Calculated properties

MnTi5 [P4/mmm]
functional: DFT-r2SCAN
resistivity times mean free path along worst axis: 27.1 ×10⁻¹⁶ Ω m²

InAg4La5 [P4/mmm]
functional: DFT-r2SCAN
resistivity times mean free path along worst axis: 24.1 ×10⁻¹⁶ Ω m²

In2Sc3Y3 [Pmmm]
functional: DFT-r2SCAN
resistivity times mean free path along worst axis: 29.5 ×10⁻¹⁶ Ω m²
spin polarisation of current: 16 %

BaAg8In4 [I4/mmm]
functional: DFT-r2SCAN
resistivity times mean free path along worst axis: 19.5 ×10⁻¹⁶ Ω m²

Ag2Zr [I4/mmm]
functional: DFT-r2SCAN
resistivity times mean free path along worst axis: 46.4 ×10⁻¹⁶ Ω m²

Y5Al4 [P21/c]
functional: DFT-r2SCAN
resistivity times mean free path along worst axis: 44.6 ×10⁻¹⁶ Ω m²

CuAuSn2Se4 [Fmm2]
functional: r2SCAN+rVV10
resistivity times mean free path along worst axis: 48.6 ×10⁻¹⁶ Ω m²

Zn12Ag3Ti [P4/mmm]
functional: DFT-r2SCAN
resistivity times mean free path along worst axis: 34.9 ×10⁻¹⁶ Ω m²